DFT results

Fr2NaAsBr6 [Fm-3m], neutral missing sodium atom (v_{Na}), 40-atom cell; hybrid DFT (HSE06) (remark: doubtful: the run may have ended in a false, metastable or unconverged electronic or spin state); computed largest Eg near the Fermi energy: 2.859 eV
Mg8PdCu2 [Immm]; DFT (r2SCAN); nearest-neighbour Mg–Cu distance: 2.77 Å; nearest-neighbour Mg–Pd distance: 2.83 Å
Na3In2GaO6 [P-31m], +2% uniaxial strain along [0001]; DFT (r2SCAN); mean ε_trans: -0.092 %
Li2AgF6 [P4_2/mnm]; hybrid DFT (HSE06); E_form: -1.78 eV atom⁻¹
ZrNiCu2 [I4/mmm]; DFT (r2SCAN); E_form: -0.16 eV atom⁻¹
Rh2PtGe4 [C2/m]; DFT (r2SCAN); bulk modulus: 143 GPa
Cs2UO2(NO3)4 [P2_1/c]; r2SCAN+rVV10; mass density: 4.12 g/cm³; energy relative to competing phases: -7 meV atom⁻¹; atomisation energy per atom: 4.46 eV atom⁻¹
tetragonal YC2 [I4/mmm], C(1s) photoemission peak, reference: graphite, in space group 194; DFT (r2SCAN); binding energy relative to the Fermi level: 282.92 eV; core-level shift: -1.48 eV; initial-state CLS: -0.40 eV; BE shift due to core-hole screening: -1.08 eV
CsNiF3 [R-3m], (10-10) facet, terminated by 0.5 Cs (out of Cs3Ni3F) over a half layer of F, 0.5 F (out of 2 F), a half layer of F, CsNi1.5 (out of Cs3Ni3F), F, a half layer of F, 1.5 F (out of 2 F), 2 F, a half layer of F, Cs2Ni3F0.5 (out of Cs3Ni3F) and F, from the bulk band edges; r2SCAN+U; surface ionisation energy: 6.49 eV
Cu10Mn2Sb4S13 [I-42m]; DFT (r2SCAN); ΔE to next VB (same spin): 0.00 eV
VMn2Ir [Fm-3m]; DFT (r2SCAN); μ_0M_s: 0.89 T; degree of spin polarisation at the Fermi energy: 43 %
Cu(111)/A-type sesquioxide-structured La2O3(0001); r2SCAN+rVV10; equilibrium interface separation deq: 2.00 Å
Ag2PoI4 [I4/m]; r2SCAN+rVV10; electron effective mass mn* (density of states): 2.7 m_0; NC (300 K): 1.1e+20 cm⁻³; energy offset of the second conduction band from the first: 0.06 eV; mh: 2.6 m_0; DOS effective mass m*_DOS (holes): 4.3 m_0; hole effective density of states (Nv) at 300 K: 2.3e+20 cm⁻³
Fr2Cd2O3 [C2/m]; r2SCAN + spin-orbit coupling; magnitude of the valence-band spin splitting: 0.00 meV; linear-in-k valence-band spin-splitting parameter: 0.00 eV Å; spin-orbit-induced spin splitting in the conduction band: 0.00 meV; SOC-induced spin-splitting parameter α (conduction band): 0.00 eV Å
IrPt2Zn5 [I4/mmm]; DFT (r2SCAN); density of states at the Fermi level: 0.30 per eV per atom
Ge4SiS6 [Cc], holes; r2SCAN + spin-orbit coupling; Seebeck coefficient at 300 K and a carrier concentration of 1e+18 cm⁻³: 584 uV/K; Seebeck coefficient at 300 K and a carrier concentration of 1e+19 cm⁻³: 387 uV/K; Seebeck coefficient at 300 K and a carrier concentration of 1e+20 cm⁻³: 202 uV/K; Seebeck coefficient at 300 K and a carrier concentration of 1e+21 cm⁻³: 53 uV/K